DFT results

Crystal, Symmetry, Case, Theory, Mean lattice thermal conductivity in r2SCAN with dispersion forces at 300 K [W/(m K)], Lattice thermal conductivity in its worst direction at 300 K by the Boltzmann equation in r2SCAN [W/(m K)], Ratio of the best direction's lattice thermal conductivity to the worst's at 300 K by the Boltzmann equation in r2SCAN, "Mean width of the phonons, as a share of their frequency, at 300 K by the Boltzmann equation in r2SCAN [%]", Share of the lattice thermal conductivity that is tunnelling between modes at 300 K by the Boltzmann equation in r2SCAN [%]
Cs2InSb2, Cmcm, temperature: 300, Boltzmann equation in r²SCAN+rVV10, 0.28, 0.15, 2.64, 4.88, 30.67